DFT results

When MgCrO4·5H2O (P-1, #2) is calculated with r2SCAN and r2SCAN+rVV10, the electronic permittivity is 2.57, the ionic permittivity is 3.25, the refractive index is 1.60, the birefringence is 0.036, the reflectance below the gap is 0.054 and the electronic polarisability is 15.1 Å³ per formula unit. When LiCu5I6 (P3m1, #156) is calculated with r2SCAN+rVV10, the energy above hull is 31 meV/atom, the cohesive energy is 2.94 eV/atom, the density is 5.61 g/cm³ and the formation energy with spin-orbit coupling is -0.343 eV/atom. When Cu2AlBSe4 (I-4, #82) is calculated with HSE06, the energy of formation is -0.5 eV per atom. We ran HSE06 on CaCd2ZnSe4 (R3m, #160) (at 1 GPa) and found that its calculated band gap is 1.8 eV. We ran r2SCAN+D4 on Nb2S (C2/m) and found that its bulk modulus is 142 GPa. We ran r2SCAN+rVV10 on CsGdTeSe (P63mc, #186) and found that its sizes of spin moments (with spin-orbit coupling, Gd) is 6.98 μB. We ran r²SCAN on Ca2CuFeO3Se (P4/nmm, #129) and found that its net moment is 0.6 μB per atom. When Fe2RhO6 (P42/mnm, #136) is calculated with r2SCAN+U, the mean Bader charge (Fe) is 2.00 e, the mean Bader charge (Rh) is 1.88 e and the mean Bader charge (O) is -0.98 e. When the 193Ir Mössbauer spectrum of Ti3Ir4Al8 (Fm-3m) is calculated with r²SCAN, the mean isomer shift against Ir metal is 1.05 mm/s. We ran r2SCAN+rVV10 on K2PuCl6 (P-1, #2) and found that its shear modulus is 2.9 GPa, its Young's modulus is 8.1 GPa, its Poisson ratio is 0.41, its density is 3.38 g/cm³, its hydrostatic bulk modulus is 14.4 GPa and its universal anisotropy index is 6.5. We ran r²SCAN on the Mössbauer hyperfine parameters of 99Ru in ScRu4Ga3 (Pmmm, #47) and found that its mean isomer shift against Ru metal is -0.49 mm/s. When K2PbO2 (P-1, #2) is calculated with r²SCAN, the net moment is 0.0 μB per atom. When AgAsS2 (Cc, #9) is calculated with r2SCAN+SOC, the valence spin splitting is 0.00 meV and the conduction spin splitting is 11 meV. We ran r²SCAN on RbCd(CO3)F (P-6c2) and found that its mean Bader basin volume (Rb) is 24.3 Å³, its mean Bader basin volume (Cd) is 15.2 Å³, its mean Bader basin volume (C) is 3.5 Å³, its mean Bader basin volume (O) is 15.0 Å³ and its mean Bader basin volume (F) is 16.7 Å³. When the complex formed by an interstitial Ni atom and a substitutional In impurity in Si-I is calculated with HSE06, the net spin moment (charge +1) is 0 μB, the net spin moment (charge 0) is 1 μB and the net spin moment (charge -1) is 0 μB. When C17H11CoN3O4 (Pc, #7) is calculated with r2SCAN+rVV10, the magnetisation is 0.098 T.